DFT-r2SCAN predicts that Ti₂TaC [P6₃/mmc] has a theoretical bandgap energy of 0.00 eV.
LDA (VWN) predicts that MgSe2 [P-3m1] has a theoretical bandgap energy of 0.00 eV.
DFT-PBEsol gives PdPt₂Pb₂ [R3̄m] a theoretical bandgap energy of 0.00 eV.
DFT-HSE06 predicts that silver metasilicate [P2₁/c] has a theoretical bandgap energy of 1.73 eV.
DFT-HSE06 gives gold monosulfide [P2₁/c] a theoretical bandgap energy of 1.36 eV.
DFT-r2SCAN predicts that BaSr₃SbBr₅ [Imm2] has a theoretical bandgap energy of 1.75 eV.
vdW-DF-cx gives IrPb [Cmcm] a theoretical bandgap energy of 0.00 eV.
GFN1-xTB (tight binding) gives B₂NAs [Pmn2₁] (lattice parameters set to B₂NP values) a theoretical bandgap energy of 1.09 eV.
DFT-HSE06 gives MnGeSe3 [P21/m] a theoretical bandgap energy of 0.00 eV.
DFT-r2SCAN gives Ta₂₆Ge [Im3̄m] (spin polarization neglected) a theoretical bandgap energy of 0.00 eV.
DFT-HSE06 predicts that CuSn [P2₁/m] has a theoretical bandgap energy of 0.00 eV.
DFT-HSE06 gives CdAs₂Cl₂ [R3̄m] a theoretical bandgap energy of 1.84 eV.
DFT-HSE06 gives C₈H₁₂Ag₂FeN₄O₂S₂ [P2₁/c] a theoretical bandgap energy of 3.16 eV.
DFT-HSE06 gives BaGdAuSe3 [Cmcm] a theoretical bandgap energy of 1.95 eV.
AM05 predicts that HfZrTaO₆ [I4mm] has a theoretical bandgap energy of 0.00 eV.
HSE06+D3(BJ) predicts that ZnIn₂GeO₆ [P3̄m1] has a theoretical bandgap energy of 0.74 eV.
DFT-HSE06 predicts that Zr₃Ru₃Ge₂Si [P6̄2m] has a theoretical bandgap energy of 0.00 eV.
DFT-HSE06 predicts that NaGeCl₃ [P2₁/c] has a theoretical bandgap energy of 4.30 eV.
DFT-PBEsol gives InAl₃As₄ [Fmm2] a theoretical bandgap energy of 1.28 eV.
DFT-r2SCAN predicts that Ag₅Cu₄ [I4/mmm] has a theoretical bandgap energy of 0.00 eV.
DFT-HSE06 predicts that Re₃Ru₂OsB₉ [R3m] has a theoretical bandgap energy of 0.00 eV.
GW (G₀W₀@r2SCAN) predicts that Ta2Mo2O11 [R-3m] has a theoretical bandgap energy of 4.57 eV.
DFT-HSE06 gives Rb₂CaMgAs₂ [P4̄m2] (lattice parameters set to K₂CaMgAs₂ values) a theoretical bandgap energy of 2.02 eV.
DFT-HSE06 predicts that PbMg₂ZnSe₄ [Pm] has a theoretical bandgap energy of 1.62 eV.